At the PBEsol+DMFT level, NiCuTe (F-43m) (at 5 GPa) shows an electronic specific heat coefficient Cel/T of 3.990 mJ/(mol K²).

According to PBEsol+DMFT, Ni5Al(10-10) (P-62m) (3.7 Å thin film) has an electronic specific heat coefficient Cel/T of 142.86 mJ/(mol K²).

According to PBEsol+DMFT, ZrCo2P2 (Fmmm) has an electronic specific heat coefficient Cel/T of 20.690 mJ/(mol K²).

According to PBEsol+DMFT, the (10-10) surface of Zr3Co2PtAl3 (P-62m) (6.0 Å film) has an electronic specific heat coefficient Cel/T of 26.307 mJ/(mol K²).

According to PBEsol+DMFT, TiMnNiAl (F-43m) has an electronic specific heat coefficient Cel/T of 2.612 mJ/(mol K²).

According to PBEsol+DMFT, NiCu(10-11) (R-3m) (6.4 Å thin film) has an electronic specific heat coefficient Cel/T of 29.96 mJ/(mol K²).

According to PBEsol+DMFT, a (101) slab of Z phase (NbCrN) (8.3 Å thin film) has an electronic specific heat coefficient Cel/T of 9.486 mJ/(mol K²).

According to PBEsol+DMFT, HfZrTi2Mn2Ru2 (P-4m2) has an electronic specific heat coefficient Cel/T of 26.536 mJ/(mol K²).

At the PBEsol+DMFT level, Ti2NbAl5 (Pmmm) shows an electronic specific heat coefficient Cel/T of 8.976 mJ/(mol K²).

According to PBEsol+DMFT, TiTa2NbC4 (P4mm) has an electronic specific heat coefficient Cel/T of 6.856 mJ/(mol K²).

According to PBEsol+DMFT, RhSn4 (P3121) has an electronic specific heat coefficient Cel/T of 4.155 mJ/(mol K²).

According to PBEsol+DMFT, NbW2S4Te2 (Cm) has an electronic specific heat coefficient Cel/T of 8.397 mJ/(mol K²).